[r2SCAN+U] Bi1 Co1 O6 Sb1 in P4₂nm, #102: averaged Bi self-IFC = 428 N/m, averaged Co self-IFC = 178 N/m, averaged Sb self-IFC = 502 N/m, averaged O self-IFC = 207 N/m
[r2SCAN+U] InWO2 in C2/m: averaged In self-IFC = 70 N/m, averaged W self-IFC = 357 N/m, averaged O self-IFC = 168 N/m
[r2SCAN+rVV10] In1 Se1 in Pmmn, #59: averaged In self-IFC = 88 N/m, averaged Se self-IFC = 99 N/m
[r2SCAN+rVV10] EuMg2Bi2 in P-3m1: averaged Eu self-IFC = 55 N/m, averaged Mg self-IFC = 63 N/m, averaged Bi self-IFC = 87 N/m
[r2SCAN+rVV10] Gd1 Se2 Tl1 in R3̄m, #166: averaged Tl self-IFC = 26 N/m, averaged Gd self-IFC = 115 N/m, averaged Se self-IFC = 79 N/m
[r2SCAN meta-GGA] ordered CdSiAs₀.₅P₁.₅ in C2, #5: averaged Cd self-IFC = 95 N/m, averaged Si self-IFC = 227 N/m, averaged As self-IFC = 179 N/m, averaged P self-IFC = 188 N/m
[r2SCAN meta-GGA] CoGe2 in Cmce: averaged Co self-IFC = 159 N/m, averaged Ge self-IFC = 135 N/m
[r2SCAN meta-GGA] Ca2 F1 N1 in Fd3̄m, #227: averaged Ca self-IFC = 134 N/m, averaged N self-IFC = 146 N/m, averaged F self-IFC = 40 N/m
[r2SCAN meta-GGA] N10 Si7 Sr1 in Pc, #7: averaged Sr self-IFC = 49 N/m, averaged Si self-IFC = 595 N/m, averaged N self-IFC = 441 N/m
[r2SCAN meta-GGA] wurtzite AlAs: averaged Al self-IFC = 160 N/m, averaged As self-IFC = 176 N/m
[r2SCAN meta-GGA] Nb2 Ru3 Sn2 in R3m, #160: averaged Nb self-IFC = 188 N/m, averaged Ru self-IFC = 216 N/m, averaged Sn self-IFC = 199 N/m
[r2SCAN meta-GGA] K2 O7 Pu2 in C2/c, #15: averaged K self-IFC = 39 N/m, averaged Pu self-IFC = 669 N/m, averaged O self-IFC = 153 N/m
[r2SCAN meta-GGA] CaCuSb in P63/mmc: averaged Ca self-IFC = 56 N/m, averaged Cu self-IFC = 75 N/m, averaged Sb self-IFC = 124 N/m
[r2SCAN meta-GGA] Cs1 N9 Sr1 in C2/c, #15: averaged Cs self-IFC = 30 N/m, averaged Sr self-IFC = 90 N/m, averaged N self-IFC = 693 N/m
[r2SCAN+rVV10] Cs2 P2 Si1 in Ibam, #72: averaged Cs self-IFC = 31 N/m, averaged Si self-IFC = 222 N/m, averaged P self-IFC = 136 N/m
[r2SCAN+rVV10] GeSbS in Pnna: averaged Ge self-IFC = 202 N/m, averaged Sb self-IFC = 125 N/m, averaged S self-IFC = 135 N/m
[r2SCAN meta-GGA] ordered Hg₀.₅Zn₀.₅S in I4̄2d, #122: averaged Hg self-IFC = 69 N/m, averaged Zn self-IFC = 104 N/m, averaged S self-IFC = 133 N/m